{"compound": "GaNiRhV", "space_group": "I-4m2", "method": "DFT-r2SCAN", "NN Ni–Ga separation [Å]": 2.59, "NN V–Ni separation [Å]": 2.59, "NN V–Rh separation [Å]": 2.59}
{"compound": "F9MnRb3Zn2", "space_group": "P-3m1", "method": "r2SCAN+U", "NN Zn–F separation [Å]": 2.04, "NN Mn–F separation [Å]": 2.12, "NN Rb–F separation [Å]": 2.93}